Computed values

## monoclinic DyNaNiO$_6$W (space group P2$_1$), at 600 kelvin
r2SCAN+U results
median free path ℓ of the phonons that carry heat: 24 nm
median speed of heat-carrying phonons: 2.8 km s⁻¹
median τ$_{ph}$ (heat carriers): 7.6 ps

## rhombohedral FLaO, at 300 kelvin
r²SCAN results
median free path ℓ of the phonons that carry heat: 24 nm
median speed of heat-carrying phonons: 2.8 km s⁻¹
median τ$_{ph}$ (heat carriers): 8.2 ps

## rhombohedral Cu$_3$Se$_3$TaTe (space group R3m), at 300 kelvin
r²SCAN results
median free path ℓ of the phonons that carry heat: 100 nm
median speed of heat-carrying phonons: 1.8 km s⁻¹
median τ$_{ph}$ (heat carriers): 57 ps

## orthorhombic strontium scandium oxide (SrSc$_2$O$_4$) (space group Pnma), at 600 kelvin
r²SCAN results
median free path ℓ of the phonons that carry heat: 11 nm
median speed of heat-carrying phonons: 3.8 km s⁻¹
median τ$_{ph}$ (heat carriers): 2.9 ps

## Zn3Se2S (space group Cc), at 600 K
r²SCAN results
median free path ℓ of the phonons that carry heat: 95 nm
median speed of heat-carrying phonons: 2.4 km s⁻¹
median τ$_{ph}$ (heat carriers): 34 ps

## monoclinic palladium boride (Pd$_5$B$_2$) (space group C2/c), at 300 kelvin
r²SCAN results
median free path ℓ of the phonons that carry heat: 9.5 nm
median speed of heat-carrying phonons: 2.1 km s⁻¹
median τ$_{ph}$ (heat carriers): 3.8 ps

## hexagonal CsF$_6$Ga$_3$O$_6$Se$_2$ (space group P6$_3$mc), at 300 kelvin
r²SCAN results
median free path ℓ of the phonons that carry heat: 30 nm
median speed of heat-carrying phonons: 1.9 km s⁻¹
median τ$_{ph}$ (heat carriers): 15 ps

## orthorhombic La$_2$OS$_2$ (space group Cmc2$_1$), at 600 kelvin
r²SCAN results
median free path ℓ of the phonons that carry heat: 10 nm
median speed of heat-carrying phonons: 2.4 km s⁻¹
median τ$_{ph}$ (heat carriers): 3.7 ps

## CuAl2Si2O7F2 (space group Pnma), at 600 K
r²SCAN results
median free path ℓ of the phonons that carry heat: 35 nm
median speed of heat-carrying phonons: 4.2 km s⁻¹
median τ$_{ph}$ (heat carriers): 8.0 ps

## rhombohedral B$_2$NiO$_6$Si (space group R$\bar{3}$), at 600 kelvin
r2SCAN+U results
median free path ℓ of the phonons that carry heat: 20 nm
median speed of heat-carrying phonons: 5.1 km s⁻¹
median τ$_{ph}$ (heat carriers): 3.4 ps

## monoclinic barium tantalum oxide (BaTa$_2$O$_6$) (space group C2/m), at 600 kelvin
r²SCAN results
median free path ℓ of the phonons that carry heat: 7.2 nm
median speed of heat-carrying phonons: 2.4 km s⁻¹
median τ$_{ph}$ (heat carriers): 3.7 ps

## rhombohedral B$_2$BaO$_6$Pt (space group R$\bar{3}$), at 300 kelvin
r²SCAN results
median free path ℓ of the phonons that carry heat: 57 nm
median speed of heat-carrying phonons: 2.7 km s⁻¹
median τ$_{ph}$ (heat carriers): 17 ps

## triclinic lanthanum iron tin oxide (LaFe$_2$SnO$_6$) (space group P1), at 600 kelvin
r2SCAN+U results
median free path ℓ of the phonons that carry heat: 25 nm
median speed of heat-carrying phonons: 2.9 km s⁻¹
median τ$_{ph}$ (heat carriers): 7.1 ps

## tetragonal Ag$_2$BeGeSe$_4$ (space group I$\bar{4}$), at 300 kelvin
r²SCAN results
median free path ℓ of the phonons that carry heat: 10 nm
median speed of heat-carrying phonons: 1.4 km s⁻¹
median τ$_{ph}$ (heat carriers): 7.3 ps

## tetragonal Ag$_2$BaF$_2$Se$_2$Sr (space group P4mm), at 300 kelvin
r²SCAN results
median free path ℓ of the phonons that carry heat: 3.2 nm
median speed of heat-carrying phonons: 1.7 km s⁻¹
median τ$_{ph}$ (heat carriers): 2.1 ps

## Eu3(BO3)2 (space group C2/c), at 600 K
r²SCAN results
median free path ℓ of the phonons that carry heat: 12 nm
median speed of heat-carrying phonons: 2.1 km s⁻¹
median τ$_{ph}$ (heat carriers): 4.7 ps

## rhombohedral C$_2$CaN$_2$O$_2$ (space group R3c), at 300 kelvin
r²SCAN results
median free path ℓ of the phonons that carry heat: 1.0 nm
median speed of heat-carrying phonons: 1.8 km s⁻¹
median τ$_{ph}$ (heat carriers): 0.53 ps

## monoclinic tantalum oxide (Ta$_2$O$_5$) (space group C2/m), at 300 kelvin
r²SCAN results
median free path ℓ of the phonons that carry heat: 16 nm
median speed of heat-carrying phonons: 4.0 km s⁻¹
median τ$_{ph}$ (heat carriers): 4.3 ps

## CaAlSiN3 (space group P21), at 300 K
r²SCAN results
median free path ℓ of the phonons that carry heat: 210 nm
median speed of heat-carrying phonons: 5.2 km s⁻¹
median τ$_{ph}$ (heat carriers): 26 ps

## rhombohedral Mn$_3$PS$_8$ (space group R$\bar{3}$m), at 600 kelvin
r2SCAN+rVV10 results
median free path ℓ of the phonons that carry heat: 37 nm
median speed of heat-carrying phonons: 3.6 km s⁻¹
median τ$_{ph}$ (heat carriers): 8.7 ps

## β-INZr, at 300 kelvin
r2SCAN+rVV10 results
median free path ℓ of the phonons that carry heat: 71 nm
median speed of heat-carrying phonons: 2.6 km s⁻¹
median τ$_{ph}$ (heat carriers): 22 ps

## Sc2WO6 (space group P42/mnm), at 300 K
r²SCAN results
median free path ℓ of the phonons that carry heat: 53 nm
median speed of heat-carrying phonons: 3.4 km s⁻¹
median τ$_{ph}$ (heat carriers): 12 ps

## β-FeP$_4$, at 300 kelvin
r²SCAN results
median free path ℓ of the phonons that carry heat: 120 nm
median speed of heat-carrying phonons: 4.6 km s⁻¹
median τ$_{ph}$ (heat carriers): 24 ps

## trigonal barium copper zinc arsenide (Ba$_3$Cu$_2$Zn$_2$As$_4$) (space group P$\bar{3}$m1), at 300 kelvin
r2SCAN+rVV10 results
median free path ℓ of the phonons that carry heat: 36 nm
median speed of heat-carrying phonons: 2.1 km s⁻¹
median τ$_{ph}$ (heat carriers): 15 ps

## pseudocubic P$_4$Si$_3$ (space group P$\bar{4}$3m), at 300 kelvin
r²SCAN results
median free path ℓ of the phonons that carry heat: 120 nm
median speed of heat-carrying phonons: 3.8 km s⁻¹
median τ$_{ph}$ (heat carriers): 29 ps

## beta-NiO$_4$U, at 600 kelvin
r2SCAN+U results
median free path ℓ of the phonons that carry heat: 7.9 nm
median speed of heat-carrying phonons: 2.7 km s⁻¹
median τ$_{ph}$ (heat carriers): 2.9 ps

## Y2NiPdO6 (space group P21/c), at 300 K
r2SCAN+U results
median free path ℓ of the phonons that carry heat: 36 nm
median speed of heat-carrying phonons: 3.1 km s⁻¹
median τ$_{ph}$ (heat carriers): 8.2 ps

## WPt2 (space group Immm), at 600 K
r²SCAN results
median free path ℓ of the phonons that carry heat: 9.6 nm
median speed of heat-carrying phonons: 1.8 km s⁻¹
median τ$_{ph}$ (heat carriers): 6.0 ps

## CdGaSbSe (space group R3m), at 300 K
r2SCAN+rVV10 results
median free path ℓ of the phonons that carry heat: 110 nm
median speed of heat-carrying phonons: 2.0 km s⁻¹
median τ$_{ph}$ (heat carriers): 61 ps

## monoclinic CuGeP$_3$Si (space group Cm), at 300 kelvin
r²SCAN results
median free path ℓ of the phonons that carry heat: 360 nm
median speed of heat-carrying phonons: 3.5 km s⁻¹
median τ$_{ph}$ (heat carriers): 89 ps

## monoclinic CuInSSe (space group Cc), at 300 kelvin
r²SCAN results
median free path ℓ of the phonons that carry heat: 260 nm
median speed of heat-carrying phonons: 2.3 km s⁻¹
median τ$_{ph}$ (heat carriers): 110 ps

## CuNiO2 (space group C2/m), at 600 K
r2SCAN+U results
median free path ℓ of the phonons that carry heat: 28 nm
median speed of heat-carrying phonons: 3.4 km s⁻¹
median τ$_{ph}$ (heat carriers): 7.5 ps